Computed values

BaSnSeS (P63mc, No. 186) | DFT-HSE06 | calculated E_g (direct): 1.43 eV | calculated fundamental gap including spin–orbit effects: 1.03 eV | calculated direct band gap with SOC: 1.22 eV
cesium strontium tantalum selenide CsSrTaSe4 (P21/m, No. 11) | r2SCAN+rVV10 | cesium electric field gradient (V_zz): 3.66 ×10²¹ V/m² | asymmetry parameter η of the Cs EFG tensor: 0.53 | magnitude of C_Q(Cs): 0.303 MHz | highest Cs NQR frequency: 0.063 MHz | strontium electric field gradient (V_zz): 3.85 ×10²¹ V/m² | asymmetry parameter η of the Sr EFG tensor: 0.47
barium yttrium indium sulfide Ba2YInS5 (Cmc21, No. 36), conduction electrons | r2SCAN+SOC | absolute Seebeck coefficient S(T = 300 K) at doping level N = 1e+18 cm⁻³: -366 μV K⁻¹ | absolute Seebeck coefficient S(T = 300 K) at doping level N = 1e+19 cm⁻³: -181 μV K⁻¹ | absolute Seebeck coefficient S(T = 300 K) at doping level N = 1e+20 cm⁻³: -64 μV K⁻¹
C5H7ClN2NiO4 (Pna21) | DFT-HSE06 | calculated band gap: 3.4 eV
scandium gold oxide ScAuO2 (R-3m, No. 166), +1% biaxial strain parallel to (0001) | DFT-HSE06 | calculated lowest direct bandgap: 3.068 eV
In5Ge (Cmmm), (100) surface, 10.6 Å film | DFT-r2SCAN | density of states within about 0.2 eV of the Fermi energy: 0.434 states/eV per atom
Ba4SSe3 (R-3m) | DFT-PBEsol | min. optical phonon freq. at Γ (imag. as negative): 49.94 cm-1 | orientationally averaged electronic relative permittivity ε_r,∞: 5.378 | static refractive index n(0) averaged over directions: 2.319 | birefringence (n_e − n_o): -0.002
AgVTeO6 (P-31c) | DFT-r2SCAN | second-order elastic constant C11: 225 GPa | second-order elastic constant C12: 144 GPa | second-order elastic constant C13: 40.0 GPa | second-order elastic constant C33: 70.6 GPa | second-order elastic constant C44: 13.4 GPa | second-order elastic constant C15: 1.8 GPa